DFT results

C12H10I2CdN2O4 in P-1, triclinic / DD-RSH-CAM / calculated energy gap 4.19 eV
C10H11Br3N4NiO in P-1, triclinic / r2SCAN+rVV10 / CBM effective mass 5.10 m_e
C1 Mn2 Tc3 in P4132, cubic / DFT (r2SCAN) / D_calc 9.20 g/cc / energy relative to competing phases -30 meV per atom / cohesive energy 5.56 eV/atom / DOS(E_F) 0.67 per eV per atom
Fe8Ga in I4/mmm / DFT (PBEsol) / K_0 189 GPa
Ag1 Ni6 Y12 in Im-3, cubic / DFT (r2SCAN) / total magnetic moment per atom 0.19 μ_B/atom
In2 Se5(001) surface in Cc, monoclinic, Se-terminated, with Se and In beneath, from the bulk band edges / hybrid DFT (HSE06) / surface EA 3.93 eV
Ga2SSe2 in Cc / DFT (PBEsol) / aggregate shear-wave velocity V_S 2.210 km s⁻¹ / Θ_D (elastic) 253.9 K
SrNi2S4 in P21/m, holes / r2SCAN+SOC (remark: The undoped crystal's own electrons and holes change the coefficient by 10 μV/K or more up to 10¹⁹ per cm³ at 600 K and up to 10²⁰ at 900 K, and the second set's often at heavier doping and lower temperature too. Those values, of which some even have their sign reversed, hang on the gap, and on giving electrons and holes the same relaxation time. r2SCAN usually makes a gap too narrow) / Seebeck coefficient at 600 K and a carrier concentration of 1e+18 cm⁻³ -65 μV K⁻¹ / Seebeck coefficient at 600 K and a carrier concentration of 1e+19 cm⁻³ 576 μV K⁻¹ / Seebeck coefficient at 600 K and a carrier concentration of 1e+20 cm⁻³ 406 μV K⁻¹ / Seebeck coefficient at 600 K and a carrier concentration of 1e+21 cm⁻³ 211 μV K⁻¹
α-quartz SiO2 in P3221, Mg on Si's site next to interstitial F / hybrid DFT (HSE06) (remark: Mg_Si–F_i(0) can rearrange into a lower defect; Mg_Si–F_i can rearrange into a lower defect) / total magnetisation (charge state 0) 1 Bohr magnetons
CdZnS2 in Pmn21 / DFT (PBEsol) / lowest zone-center optical phonon frequency (negative if imaginary) 48.23 cm-1
CuIn2PS2 in I-4m2, interstitial H / hybrid DFT (HSE06) / (0/+) defect level above the top of the valence band 0.97 eV / (0/+) defect level below the bottom of the conduction band 0.01 eV
As1 B1 Si2 in I-42d, tetragonal, electrons / HSE06+SOC / Seebeck coefficient at 300 K and a carrier concentration of 1e+18 cm⁻³ -448 μV K⁻¹ / Seebeck coefficient at 300 K and a carrier concentration of 1e+19 cm⁻³ -257 μV K⁻¹ / Seebeck coefficient at 300 K and a carrier concentration of 1e+20 cm⁻³ -102 μV K⁻¹ / Seebeck coefficient at 300 K and a carrier concentration of 1e+21 cm⁻³ -21 μV K⁻¹
T-yttrium niobate, electrons / r2SCAN+SOC / Seebeck coefficient at 600 K and a carrier concentration of 1e+18 cm⁻³ -798 μV K⁻¹ / Seebeck coefficient at 600 K and a carrier concentration of 1e+19 cm⁻³ -600 μV K⁻¹ / Seebeck coefficient at 600 K and a carrier concentration of 1e+20 cm⁻³ -402 μV K⁻¹ / Seebeck coefficient at 600 K and a carrier concentration of 1e+21 cm⁻³ -205 μV K⁻¹
Cs3As6P in P41 / r2SCAN+rVV10 / mean refractive index change per unit pressure 92.80 10⁻³ per GPa / stress-optical constant C_max 92.73 per TPa / max. AOFM for longitudinal acoustic waves 269.80 10⁻¹⁵ s³/kg / maximum Brillouin figure of merit n⁷p²/(ρv) 1505.7 10⁻⁹ m² s/kg
B1 Co1 Rh2 Sc1 in P4/mmm, tetragonal / r2SCAN+SOC / spin-only saturation magnetization μ₀M_s 0.18 T
Cd1 Sb2 Sr2 in Cmc21, orthorhombic, +1% uniaxial strain along [001] / hybrid DFT (HSE06) / calculated energy gap 1.27 eV
PbTeSe (Se fraction 0.886) in Fm-3m, cubic, random alloy / r2SCAN+rVV10 / mean separation between nearest-neighbor lead and tellurium atoms 3.18 Å / mean separation between nearest-neighbor lead and selenium atoms 3.08 Å
NiAl3 in Pmmm, Ge substituting for Al (next to 10 Al and 2 Ni), 1 in 24 / DFT (r2SCAN) / a 2.759 Å / unit-cell edge length b 3.584 Å / unit-cell edge length c 5.586 Å / average nearest-neighbor distance at the 12-coordinate dopant site 2.766 Å / lattice volume change on a per-atom basis 0.300 %
baddeleyite-type hafnia, pair made of a titanium dopant on a hafnium site and a barium dopant on a hafnium site / hybrid DFT (HSE06) (remark: the host may rearrange around Ba_Hf–Ti_Hf(0); the host may rearrange around Ba_Hf(0)) / association energy ((Ba_Hf–Ti_Hf)⁰ formed from Ba_Hf⁰ + Ti_Hf⁰, isolated defects minus complex) 1.06 eV
Hf2 Pt1 Se6 in R-3, rhombohedral, on the lattice of Hf2ZrSe6 / rVV10 / lowest zone-center optical phonon frequency (negative if imaginary) 32.13 cm-1
Ir1 Ni1 Ta1 in Cmcm, orthorhombic / DFT (r2SCAN) / unscreened Drude ħω_p 4.23 eV / lowest principal unscreened plasma frequency 2.77 eV / lowest plasmon energy 16.84 eV / percentage of solar radiation absorbed by an opaque slab 41 % / visible transmittance T_vis at a film thickness of 10 nm 21 % / hyperbolic bandwidth 0.00 eV
La1 Nb2 Os2 in I4/mmm, tetragonal / DFT (r2SCAN) / C_abs/V of a small sphere in water (400–700 nm) 11 μm²/μm³ / C_abs/V of a small sphere in water (700–1350 nm) 5.5 μm²/μm³
Ba1 Cl12 Sb2 in P1, triclinic / r2SCAN+rVV10 / energy above hull (E_hull) 3 meV per atom / cohesive energy 2.90 eV/atom / D_calc 3.17 g/cc / formation energy E_f calculated with spin–orbit coupling (SOC) -1.325 eV/atom
F6 Ge1 Ti1 in Fm-3m, cubic / DFT (r2SCAN) / shear modulus μ 19 GPa / tensile modulus 51 GPa
Y3Ag in Pnma / r2SCAN+rVV10, from the Fermi surface / average plasma frequency ω_p 1.26 eV
PdSO4 in C2/c, C on O's site, site 8f at 0.17 0.06 0.79, in the growth that favours it most / r2SCAN with HSE06 band edges (remark: further charges may be stable) / defect formation enthalpy with the Fermi energy at midgap 4.11 eV
Al3 Ge2 O14 Sb1 Sr3 in P321, trigonal, lanthanum dopant on a strontium site, in the growth that favours it most / r2SCAN with HSE06 band edges / energy of formation for net charge +1 with the electron chemical potential at the VBM -3.28 eV / energy of formation for net charge -1 with the electron chemical potential at the VBM 5.95 eV
In5 Ni1 Pu1 in P4/mmm, tetragonal / DFT (r2SCAN) / total magnetic moment per atom 0.00 μ_B/atom
Cu2 Pd3 Pt3 in Pmmm, orthorhombic / DFT (r2SCAN) / calculated energy gap 0.00 eV
Nb14 V1 W1 in P4/mmm, tetragonal / DFT (r2SCAN) / K_0 177 GPa
Ni3 O4 Sr1 in Pm-3n, cubic / DFT (r2SCAN) / D_calc 6.405 g/cc / average nearest-neighbour interatomic distance 2.013 Å / a 5.539 Å / ⟨d_NN⟩ (Sr site, 8-fold coordination) 2.398 Å
Al2 Cu1 F2 O7 Si2 in Pnma, orthorhombic / DFT (r2SCAN) / max. phonon frequency 1063 cm-1 / frequency of the highest longitudinal optical (LO) mode at the Γ point 1063 cm-1 / average phonon frequency 490 cm-1 / Debye temperature Θ_D based on the mean phonon frequency ⟨ω⟩ 940 K / largest gap in the vibrational density of states (VDOS) 88 cm-1 / zero-point energy 91.1 meV per atom